HfTiN₂ (R-3m); r2SCAN; conventional cell volume (hexagonal axes, 12 atoms) 127.3 Å³
Gd₂O₃ (Pnma); r2SCAN; conventional cell volume (20 atoms) 269.6 Å³
Ba₂FeO₂F₂ (I4/mmm); HSE06; conventional cell volume (Z = 2) 242.0 Å³
ZrRuGe (P-62m); r2SCAN; conventional cell volume (Z = 3) 148.9 Å³
InN (P4₂/mnm); PBEsol; conventional cell volume 129.8 Å³; number of formula units Z 4
AgAl₄ (C2/m); vdW-DF-cx; conventional cell volume (10 atoms) 165.5 Å³
BaCo₂Ge₂ (I4/mmm); r2SCAN; conventional cell volume (10 atoms) 201.8 Å³
GaZr₅O₈ (P-4m2); PBE; conventional cell volume (Z = 1) 178.1 Å³; volume per atom 12.72 Å³
SrScCuTe₃ (P2₁/m); HSE06; conventional cell volume (Z = 2) 347.9 Å³
orthorhombic tridymite (SiO2) (C2221); PBE; conventional cell volume 372.0 Å³; number of atoms in the cell 24
3R-NbS₂ (R3m); optPBE-vdW; conventional cell volume (hexagonal axes, Z = 3) 182.4 Å³
SbAlB₂P₄ (Pm); LDA; conventional cell volume (Z = 1) 128.9 Å³; volume per atom 16.11 Å³
SrAgSbSe3 (P21/m); r2SCAN; conventional cell volume (Z = 2) 321.8 Å³
Sr₂HfTiO₆ (P4/mbm); PBEsol; conventional cell volume (20 atoms) 253.5 Å³
L10 NiFe; PBE; conventional cell volume 22.72 Å³; number of formula units Z 1
YOs₂GeAs (I4mm); HSE06; conventional cell volume (Z = 2) 175.2 Å³